Computed values

r2SCAN meta-GGA predicts that orthorhombic Eu(BH4)2 (Pbcn) has a unit-cell volume (Z = 4) of 420.2 Å³.

RPBE gives rhombohedral LiNO3 (R-3c) a unit-cell volume (hexagonal axes, Z = 6) of 328.1 Å³ and a volume per atom of 10.94 Å³.

EAM (force field) predicts that α-Al has a unit-cell volume (4 atoms) of 65.55 Å³.

r2SCAN+D3(BJ) predicts that orthorhombic SbSBr (Pnma) has a unit-cell volume (12 atoms) of 321.5 Å³.

PET-MAD-S 1.6+D3(BJ) (machine-learned potential) gives cinnabar-type CdTe a unit-cell volume (Z = 3) of 184.3 Å³.

HISS predicts that rhombohedral SnHg4Se2Te3 (R3m) has a unit-cell volume (hexagonal axes) of 796.2 Å³, a number of atoms in the cell of 30 and a volume per atom of 26.54 Å³.

r2SCAN meta-GGA predicts that monoclinic CSi5 (P2/c) has a unit-cell volume of 196.0 Å³ and a number of formula units Z of 2.

SevenNet-l3i5+D3(BJ) (machine-learned potential) predicts that Bi2TaSbO8 (P2/c) has a unit-cell volume of 378.9 Å³ and a number of atoms in the cell of 24.

r2SCAN+U+rVV10 gives monoclinic CoBr2·2H2O (C2/m) a unit-cell volume of 243.2 Å³ and a number of formula units Z of 2.

PET-OMAD-S (machine-learned potential) gives Sc3GaN4 (Pm) (remark: doubtful) a unit-cell volume of 101.0 Å³ and a number of formula units Z of 1.

MACE-MPA-0 (machine-learned potential) gives tetragonal Y2MgSnO6 (P4/mmm) a unit-cell volume of 125.2 Å³ and a number of atoms in the cell of 10.

r2SCAN meta-GGA gives vacancy-ordered double perovskite K2SnBr6 (Fm-3m) a unit-cell volume (36 atoms) of 1207 Å³ and a volume per atom of 33.53 Å³.